DFT results

intermetallic V4PdZn [#123], in the V4NiZn lattice by r2SCAN => lowest optical phonon frequency at Γ (imaginary shown as negative) 74.74 cm⁻¹
ScGaSb2Te6 [R3m] by r2SCAN+rVV10 => lowest optical phonon frequency at Γ (imaginary shown as negative) -42.84 cm⁻¹
intermetallic CdAg5 [#216] by HISS => lowest optical phonon frequency at Γ (imaginary shown as negative) -38.90 cm⁻¹
intermetallic Sr2CuZn [#160], in the Ba2CuZn lattice by HSE06+D3(BJ) => lowest optical phonon frequency at Γ (imaginary shown as negative) 61.55 cm⁻¹